Formula & Symmetry & Functional & Result \\
\hline
BaAlIn2Ge & Imm2 & DFT (r2SCAN) & cell volume (Z = 2) 268.6 Å³ \\
osmium tetroxide & No. 121 & DFT (LDA) & unit-cell volume (Z = 2) 141.5 Å³; volume per atom 14.15 Å³ \\